Calculated properties

r²SCAN+rVV10 shifted to the HSE06 gap run on Bi2HfS5 [Cmcm] finished: long-wavelength refractive index = 3.05, optical dielectric constant = 9.29, index of refraction n for 589 nm light = 3.70, birefringence Δn at long wavelengths = 0.201, birefringence Δn at 589 nm = 0.564, direct absorption onset at α = 1 μm⁻¹ = 2.23 eV